rev-vdW-DF2 gives Bi2OS2 (P4/nmm) a unit cell volume of 220.2 Å³ and a number of atoms in the cell of 10.
OFR2 gives YLuIn2Al4 (P4/mmm) a unit cell volume (Z = 1) of 160.0 Å³.
PBE predicts that La2TiScO6 (R-3) has a volume of the unit cell (hexagonal axes) of 391.4 Å³, a number of formula units Z of 3 and a volume per atom of 13.05 Å³.
r2SCAN+rVV10 gives CsTlGe2Te3 (P2_13) a volume of the conventional unit cell of 1063 Å³ and a number of atoms in the cell of 28.